{"compound": "Dy3Zn11", "space_group": "Immm", "method": "r2SCAN", "elastic tensor component C11 [GPa]": 167, "elastic tensor component C12 [GPa]": 75.5, "elastic tensor component C13 [GPa]": 26.6, "elastic tensor component C22 [GPa]": 109, "elastic tensor component C23 [GPa]": 70.4, "elastic tensor component C33 [GPa]": 157}
{"compound": "triclinic Ga2SeTe3Zn", "space_group": "P1, No. 1", "method": "r²SCAN+rVV10", "elastic tensor component C45 [GPa]": -0.3, "elastic tensor component C46 [GPa]": -0.2, "elastic tensor component C56 [GPa]": 0.6}